DFT results

Cd3TeO6 (R-3); r2SCAN; mean Bader charge (Cd) 1.36 e; mean Bader charge (Te) 3.39 e; mean Bader charge (O) -1.25 e
Cr1 Rb4 S4 (P42/nmc); r2SCAN+rVV10; mean Bader charge (Rb) 0.81 e; mean Bader charge (Cr) 1.38 e; mean Bader charge (S) -1.15 e
B6 Fe1 O18 Sr6 Y1 (R-3); r2SCAN+U; mean Bader charge (Sr) 1.66 e; mean Bader charge (Y) 2.29 e; mean Bader charge (Fe) 1.98 e; mean Bader charge (B) 2.39 e; mean Bader charge (O) -1.59 e
C12H24B2F8GdNa5O21 (R32); r2SCAN+rVV10; mean Bader charge (F) -0.87 e
Br1 Cl6 K2 U1 (P1); r2SCAN+U; mean Bader charge (K) 0.88 e; mean Bader charge (U) 2.53 e; mean Bader charge (Br) -0.81 e; mean Bader charge (Cl) -0.58 e
Ba3 Ir1 K3 O8 (R-3m); r2SCAN; mean Bader charge (K) 0.83 e; mean Bader charge (Ba) 1.53 e; mean Bader charge (Ir) 2.33 e; mean Bader charge (O) -1.18 e
Fr2 Pt1 S2 (Immm); r2SCAN+rVV10; mean Bader charge (Fr) 0.78 e; mean Bader charge (Pt) 0.07 e; mean Bader charge (S) -0.81 e
La2 Ni4 Rh1 Sb3 (P-4m2); r2SCAN; mean Bader charge (La) 1.55 e; mean Bader charge (Ni) -0.34 e; mean Bader charge (Rh) -0.63 e; mean Bader charge (Sb) -0.37 e
In9 Rh4 Sc11 (Cmmm); r2SCAN; mean Bader charge (Sc) 1.45 e; mean Bader charge (Rh) -1.74 e; mean Bader charge (In) -1.00 e
Ba2 Pb1 Se4 Sr1 (P2/m); r2SCAN+rVV10; mean Bader charge (Ba) 1.42 e; mean Bader charge (Sr) 1.51 e; mean Bader charge (Pb) 0.97 e; mean Bader charge (Se) -1.33 e
Ge3 Ir4 Mg1 Sr2 (P-4m2); r2SCAN; mean Bader charge (Sr) 1.40 e; mean Bader charge (Mg) 1.56 e; mean Bader charge (Ir) -1.24 e; mean Bader charge (Ge) 0.21 e
Cs2KAlSb2 (Ibam); r2SCAN+rVV10; mean Bader charge (Cs) 0.69 e; mean Bader charge (K) 0.71 e; mean Bader charge (Al) 1.55 e; mean Bader charge (Sb) -1.83 e
Ag2 Ca2 Zn3 (C2/m); r2SCAN; mean Bader charge (Ca) 1.36 e; mean Bader charge (Ag) -0.89 e; mean Bader charge (Zn) -0.31 e
Ag3 Au4 Ca2 (Fmmm); r2SCAN; mean Bader charge (Ca) 1.45 e; mean Bader charge (Ag) -0.15 e; mean Bader charge (Au) -0.61 e
NiGa2GeO6 (C2/c); r2SCAN+U; mean Bader charge (Ni) 1.35 e; mean Bader charge (Ga) 1.95 e; mean Bader charge (Ge) 2.57 e; mean Bader charge (O) -1.30 e
Fe4 Ga3 Ge1 Ru8 (R-3m); r2SCAN; mean Bader charge (Fe) 0.63 e; mean Bader charge (Ru) -0.51 e; mean Bader charge (Ga) 0.44 e; mean Bader charge (Ge) 0.25 e